Simulation summary

At the r²SCAN level, MoO3 (P63) shows a unit cell volume of 97.69 Å³, a number of formula units Z of 2 and a volume per atom of 12.21 Å³.
At the r2SCANh level, tetragonal barium dioxide (#139) shows a cell volume V (6 atoms) of 98.94 Å³ and a volume per atom of 16.49 Å³.
At the r2SCAN+rVV10 level, RhCu (#187) shows a cell volume of 25.52 Å³, a number of formula units Z of 1 and a volume per atom of 12.76 Å³.
At the r²SCAN level, Cd3V2O8 (P21/c) shows a cell volume (52 atoms) of 748.8 Å³.
At the r²SCAN level, Li3SrGa8 (P6/mmm) shows a unit cell volume (Z = 1) of 224.4 Å³.
At the r2SCAN+rVV10 level, Tl4CdBr6 (#128) shows a volume of the conventional unit cell of 681.6 Å³ and a number of formula units Z of 2.
At the HSE level, CsZnAs (#63) shows a unit cell volume (12 atoms) of 375.3 Å³.
At the HSE level, Cu2Hg2Sc2TeS5 (P1) shows a volume of the unit cell (12 atoms) of 289.4 Å³ and a volume per atom of 24.12 Å³.
According to r²SCAN, Rh2PtSn4 (C2/m) has a cell volume V of 285.6 Å³ and a number of formula units Z of 2.
At the PET-OMat-S (machine-learned potential) level, Zn2Al3CrS8 (#166) shows a unit cell volume (hexagonal axes) of 765.4 Å³ and a number of formula units Z of 3.
At the PET-OMat-S (machine-learned potential) level, Ga2Al2BP5 (R3m) shows a conventional cell volume (hexagonal axes) of 570.5 Å³, a number of atoms in the cell of 30 and a volume per atom of 19.02 Å³.
At the GGA-PBE level, Ta2Nb2WC5 (#44) shows a volume of the conventional unit cell (Z = 2) of 221.7 Å³ and a volume per atom of 11.08 Å³.
At the r2SCAN+U+rVV10 level, (NH4)2MnCl6 (#87) shows a cell volume V of 453.2 Å³ and a number of formula units Z of 2.
At the r²SCAN level, Ta3Al5C2 (#164) shows a cell volume V of 148.5 Å³ and a number of atoms in the cell of 10.
At the r²SCAN level, Y2ScH3O3 (Imm2) shows a cell volume of 205.2 Å³, a number of formula units Z of 2 and a volume per atom of 11.40 Å³.
According to GGA-PBEsol, fluorite-type gold dialuminide has a unit cell volume (12 atoms) of 216.0 Å³.